{"formula": "monoclinic Pt4SrSb6", "sg": "#15", "xc": "MACE-MPA-0 (machine-learned potential)", "unit cell volume (Z = 4) [Å³]": 1102}
{"formula": "monoclinic V3ScO9", "sg": "#15", "xc": "r2SCAN", "unit cell volume (Z = 4) [Å³]": 854.9}
{"formula": "tetragonal Cu4NiIr", "sg": "#123", "xc": "r2SCAN", "unit cell volume (Z = 1) [Å³]": 71.02}
{"formula": "monoclinic Mo2Cs3O8H", "sg": "#12", "xc": "r2SCAN", "unit cell volume (28 atoms) [Å³]": 577.4}